DFT results

TaNiSe5 (tantalum nickel selenide) in No. 63 was studied in r2SCAN+rVV10 (remark: metallic, and in good metals electrons carry most of the heat), where its B/G equals 2.17, its longitudinal sound velocity equals 3.11 km s⁻¹, its shear wave velocity equals 1.66 km s⁻¹, its vm equals 1.86 km s⁻¹, its Debye temp. equals 199 K and its minimum lattice contribution to the thermal conductivity equals 0.46 W/(m K). Within DFT (r2SCAN), SrCa(CO3)2 in Pmc21 is found to have a modulus of the calcium nuclear quadrupole coupling e²Qq/h of 1.17 MHz and a highest NQR transition frequency for Ca of 0.249 MHz. Within DFT (r2SCAN), La2Ni4Ga3Sn in P-4m2 is found to have a gallium 4s occupation number per atom of 1.2, a barycentre of the filled part of the Ga 4s band referenced to the Fermi energy of -6.60 eV, a gallium 4p occupation number per atom of 2.3, a barycentre of the filled part of the Ga 4p band referenced to the Fermi energy of -2.68 eV, a tin 5s occupation number per atom of 1.3 and a barycentre of the filled part of the Sn 5s band referenced to the Fermi energy of -7.75 eV. FrAlCr2O8 (francium aluminum chromium oxide) in No. 164 was studied in r2SCAN+U, where its formation energy relative to the convex hull equals 0.0 meV atom⁻¹, its mass per unit volume equals 3.90 g/cm3 and its formation energy per atom including spin-orbit coupling equals -2.152 eV/atom. Electron transport in yttrium calcium oxyborate in No. 8 was studied in r2SCAN with spin–orbit coupling, where its 600 K Seebeck coefficient when doped to 1e+18 carriers per cubic centimeter equals -556 μV/K, its 600 K Seebeck coefficient when doped to 1e+19 carriers per cubic centimeter equals -360 μV/K, its 600 K Seebeck coefficient when doped to 1e+20 carriers per cubic centimeter equals -182 μV/K and its 600 K Seebeck coefficient when doped to 1e+21 carriers per cubic centimeter equals -58 μV/K. Within hybrid DFT (HSE06), AgScCr2O8·2H2O in No. 2 is found to have a calculated smallest direct gap of 2.93 eV and a calculated band gap with SOC of 2.80 eV. Within DFT (r2SCAN), MgSbF5 in P21/c (at 300 K) is found to have a lattice thermal conductivity (kL) of 1.9 W/(m K), a lattice thermal conductivity κ_pure of isotopically pure material of 1.9 W/(m K), a lattice thermal conductivity at a grain size of 100 nm of 1.7 W/(m K), a lattice thermal diffusivity of 0.72 mm²/s, a constant-volume heat capacity of 2.58 MJ/(m³ K) and a heat-capacity-weighted phonon–phonon linewidth in per cent of frequency of 4.7. Within HSE06+BSE, BrF2Na in No. 166 ((0001)-plane biaxial strain: -3.6%, cell clamped out of plane) is found to have a lowest direct exciton binding energy of 2.373 eV. YVS4 (yttrium vanadium sulfide) in No. 2 was studied in r2SCAN+rVV10, where its in-plane electron mass equals 1.6 m₀, its electron DOS effective mass equals 4.3 m₀, its effective conduction band density of states (300 K) equals 2.2e+20 per cm³, its energy separation to the next conduction band equals 0.27 eV, its mh* equals 2.2 m₀ and its in-plane hole effective mass equals 2.3 m₀. The (001) surface of Y2IrAgC (yttrium iridium silver carbide) in No. 123 (terminated by IrAg over Y2C) was studied in DFT (r2SCAN), where its work function Φ equals 3.7 eV. the Ti-Mo-Zn compound Ti3MoZn2 in No. 65 was studied in DFT (r2SCAN), where its titanium 3d occupation number per atom equals 3.0, its barycentre of the filled part of the Ti 3d band referenced to the Fermi energy equals -1.45 eV, its molybdenum 4d occupation number per atom equals 5.7, its barycentre of the filled part of the Mo 4d band referenced to the Fermi energy equals -1.78 eV, its zinc 3d occupation number per atom equals 9.9 and its barycentre of the filled part of the Zn 3d band referenced to the Fermi energy equals -7.12 eV. Within hybrid DFT (HSE06), Ni3RhSe6 (nickel rhodium selenide) in No. 146 is found to have a maximum absolute local magnetic moment on Ni (atomic-sphere integration) of 1.24 μB. Within HSE03, Pd3CuSe6 (palladium copper selenide) in No. 146 is found to have a density of states within about 0.4 eV of the Fermi energy of 0.345 states/eV per atom. Within DFT (r2SCAN), HLi4O15P5 in No. 2 is found to have a hydrogen 1s occupation number per atom of 0.4, an occupied H 1s band centre relative to the VBM of -7.39 eV, a phosphorus 3p occupation number per atom of 1.2, an occupied P 3p band centre relative to the VBM of -5.52 eV, an oxygen 2p occupation number per atom of 5.0 and an occupied O 2p band centre relative to the VBM of -2.69 eV. Within DFT (r2SCAN), Sc4N (scandium nitride) in No. 164 is found to have a ΔHf of -0.8 eV/atom. C8H24FeGe4N2S10 in I-4 was studied in r2SCAN+rVV10, where its bulk modulus K equals 19 GPa. calcium selenate in No. 181 was studied in DFT (r2SCAN), where its formation energy relative to the convex hull equals 21 meV atom⁻¹, its E_coh equals 4.46 eV/atom and its mass per unit volume equals 3.09 g/cm3. Experimentally, CaSeO4 (tetragonal, I41/a) has a density of 3.93 g/cm³. the Y-Ag-Zn compound Y6Ag2Zn in No. 71 was studied in DFT (r2SCAN), where its CIELAB lightness equals 80, its a* equals -1, its CIELAB yellow-blue coordinate b* equals 3 and its C*ab equals 3. ordered Mg0.2Cd0.8Te in No. 119 was studied in DFT (r2SCAN), where its powder d_eff equals 41.3 pm/V, its largest nonlinear optical coefficient d with fundamental and second harmonic polarised in the same direction equals 56.4 pm/V and its Miller's delta equals 0.207 pm/V. the Ti-Mn-Al compound Ti5MnAl2 in No. 139 was studied in DFT (r2SCAN), where its small-sphere absorption in water over the 400–700 nm range equals 12 μm²/μm³ and its small-sphere absorption in water over the 700–1350 nm range equals 4.1 μm²/μm³. Within hybrid DFT (HSE06), a missing Te atom in HgCd2Te3 (mercury cadmium telluride) in No. 36 (Wyckoff position 4a (0, 0.17, 0.37)) is found to have a transition level ε(2+/0) measured from the VBM of 0.63 eV and a transition level ε(2+/0) measured down from the CBM of 0.43 eV. The (001) surface of ordered Mg0.5Zn0.5SiP2 in No. 82 (terminated by a half layer of P over ZnSi, from the bulk band edges) was studied in DFT (r2SCAN), where its surface EA equals 4.5 eV. Within DFT (r2SCAN), CaTiVIr2 in I-4m2 (remark: metallic, and in good metals electrons carry most of the heat) is found to have a B/G of 3.17, a longitudinal sound velocity of 4.78 km s⁻¹, a shear wave velocity of 2.25 km s⁻¹, a vm of 2.53 km s⁻¹, a Debye temp. of 284 K and a minimum lattice contribution to the thermal conductivity of 0.73 W/(m K). the Mo-Ni compound Mo3Ni in No. 65 was studied in DFT (r2SCAN), where its mean Bader atomic volume of molybdenum equals 15.0 Å³ and its mean Bader atomic volume of nickel equals 12.5 Å³. Ni7PtSi8 (nickel platinum silicide) in No. 2 was studied in DFT (r2SCAN), where its avg. Bader charge (Ni) equals -0.45 e, its avg. Bader charge (Pt) equals -1.63 e and its avg. Bader charge (Si) equals 0.60 e. Within r2SCAN with HSE06's shift, a-SiO2-B2O3-P2O5 (molar ratio 77.3:18.4:4.3) (remark: a learned potential made the glass) is found to have a calculated optical band gap (Tauc) of 8.201 eV and an index of refraction (n) for 633 nm light of 1.477. The (100) surface of NaCl-type dysprosium arsenide was studied in DFT (PBEsol), where its γ_surf equals 0.8 J/m². Within DFT (r2SCAN), the (100) surface of La-Ni-Zn compound La3Ni3Zn in No. 63 (terminated by La3Ni3Zn over La3Ni3Zn) is found to have a work function Φ of 2.8 eV. Within DD-RSH-CAM, a Cu-for-Ti substitution in rhombohedral BTO (remark: further charges may be stable) is found to have an emission linewidth at 300 K for electron capture by the -1 charge state of 0.75 eV. Within r2SCAN+rVV10 with HSE06 band edges, a Mg-on-Hg antisite in MgHg2S3 (magnesium mercury sulfide) in No. 44 (defect formation energy minimized over growth conditions) is found to have a formation energy for EF in the middle of the band gap of 0.01 eV. Within r2SCAN with HSE06 band edges, a F-for-O substitution in zinc aluminate spinel (remark: further charges may be stable) is found to have a no. of unpaired e⁻ (charge +1) of 0.00 and a no. of unpaired e⁻ (charge 0) of 1. Within r2SCAN+U, Na2NiO2 (sodium nickel oxide) in No. 36 (T = 300 K) is found to have a median vg of heat-carrying phonons along the κ_max direction of 4.0 km s⁻¹ and a τ_median of heat carriers along the axis of largest κ of 3.1 ps.